r2SCAN+rVV10 run on hexagonal Eu(SH)Br (P63mc) finished: electron mass (in the ab plane) = 0.60 m_e, electron mass (along c) = 0.88 m_e
r2SCAN+rVV10 run on triclinic C15H17N3OS (P-1) finished: electron mass (at 12° from b) = 2.6 m_e, electron mass (at 12° from the normal to the bc plane) = 6.8 m_e